Simulation summary

crystal & space group & system & method & calculated energy gap [eV] \\
\hline
inverse spinel dimagnesium titanate & Imma & - & r²SCAN & 3.13 \\
ZrCoGa₂ intermetallic & I4mm & - & r²SCAN & 0.00 \\
Zn₃Cd₃Se₅Te & P3m1 & +0.8% isotropic strain within the (0001) plane & HSE & 1.37 \\
Au₂MgGeSe₄ & I4̄2m & - & PBEsol0 & 0.64 \\